Simulation summary

Compound & Space group & System & Theory & Remark & Result \\
\hline
yttrium orthovanadate (YVO$_{4}$) & Cmcm, No. 63 & point defect H$_{i}$, under the most favorable growth conditions for the defect & r²SCAN with HSE06 band edges & - & charge-state +1 formation energy (E$_{F}$ at the VB maximum) -2.47 eV; charge-state 0 formation energy (E$_{F}$ at the VB maximum) 1.13 eV; charge-state -1 formation energy (E$_{F}$ at the VB maximum) 6.23 eV \\
Zr4MnN2 & Cmcm & - & r²SCAN & - & n(Zr 4d) per atom summed over filled states 2.8; occupied Zr 4d band centre relative to E$_{F}$ -2.30 eV; n(Mn 3d) per atom summed over filled states 5.6; occupied Mn 3d band centre relative to E$_{F}$ -2.51 eV; n(N 2p) per atom summed over filled states 4.1; occupied N 2p band centre relative to E$_{F}$ -4.67 eV \\
Hf$_{3}$N$_{2}$ & R3m, No. 160 & - & r²SCAN & - & elastic constant C$_{11}$ 390 GPa; elastic constant C$_{12}$ 93.2 GPa; elastic constant C$_{13}$ 136 GPa; elastic constant C$_{33}$ 402 GPa; elastic constant C$_{44}$ 71.0 GPa; elastic constant C$_{14}$ 31.3 GPa \\
monoclinic NaSbS2 & C2/c & interstitial Na, in the growth that favours it most & r²SCAN with HSE06 band edges & further charges may be stable & defect formation enthalpy with the Fermi energy at midgap 1.24 eV \\
Pd$_{8}$W & I4/mmm, No. 139 & - & r²SCAN & - & average volume per atom 14.9 A^3/atom \\
AgCeSi$_{2}$ & Cmcm, No. 63 & - & r²SCAN & - & nearest-neighbour spacing d(Si–Si) 2.31 Å; d$_{NN}$(Ag–Si) 2.58 Å; d$_{NN}$(Ce–Si) 3.11 Å \\
CaAuZn2Sn & I4mm & on the lattice of CaAuZn2Ge & PBEsol & without LO-TO splitting & top zone-centre optical mode 222 cm^-1 \\
SnAl$_{2}$SrBa$_{2}$S$_{9}$ & P-3m1, No. 164 & - & N12 & - & DOS near E$_{F}$ (about ±0.4 eV) 0.539 states/eV per atom \\